Simulation summary

DFT (r2SCAN) run on hexagonal Pd₂Si (dipalladium silicide) in P6̄2m, #189 finished: magnetic moment = 0.00 μB per formula unit
DFT (r2SCAN) run on LuCo2 in P63/mmc finished: total magnetic moment = 2.57 μB/formula unit
DFT (r2SCAN) run on RhZn in Pm-3m finished: total spin moment = 0.00 μB/formula unit
DFT (r2SCAN) run on tetragonal Pd₈Ge in I4/mmm, #139 finished: magnetic moment per formula unit = 0.00 μB